{"compound": "monoclinic KBiO2", "space_group": "#15", "method": "PET-MAD-S 1.6+D3(BJ) (machine-learned potential)", "unit-cell volume (16 atoms) [Å³]": 296.7, "volume per atom [Å³]": 18.55}
{"compound": "cubic NaSrZrSbO6", "space_group": "#216", "method": "r²SCAN", "unit-cell volume [Å³]": 524.8, "number of formula units Z": 4}
{"compound": "orthorhombic AgH2F3", "space_group": "#71", "method": "r2SCAN+D4", "unit-cell volume [Å³]": 147.5, "number of atoms in the cell": 12}
{"compound": "triclinic C17H13NO3", "space_group": "#2", "method": "r2SCAN+rVV10", "unit-cell volume (Z = 2) [Å³]": 632.4}
{"compound": "hexagonal Y3TiO6", "space_group": "#189", "method": "PBEsol", "unit-cell volume [Å³]": 168.0, "number of formula units Z": 1}
{"compound": "tetragonal LaTaGe", "space_group": "#129", "method": "r2SCAN+SOC", "unit-cell volume [Å³]": 140.9, "number of atoms in the cell": 6}
{"compound": "orthorhombic P2O", "space_group": "#62", "method": "LDA", "unit-cell volume [Å³]": 169.3, "number of formula units Z": 4, "volume per atom [Å³]": 14.11}
{"compound": "rock-salt thallium(I) bromide", "method": "PBE", "unit-cell volume (Z = 4) [Å³]": 310.5}
{"compound": "monoclinic NbMoSe4", "space_group": "#8", "method": "r2SCAN+D3(BJ)", "unit-cell volume [Å³]": 252.8, "number of formula units Z": 2}
{"compound": "OsC4O4", "space_group": "Ibam", "method": "r2SCAN+rVV10", "unit-cell volume [Å³]": 538.5, "number of formula units Z": 4}
{"compound": "cubic Cs2RbRhCl6", "space_group": "#225", "method": "PET-OMAD-S+D3(BJ) (machine-learned potential)", "unit-cell volume (40 atoms) [Å³]": 1165}
{"compound": "trigonal SnTaSeTe3", "space_group": "#156", "method": "rev-vdW-DF2", "unit-cell volume (6 atoms) [Å³]": 168.6}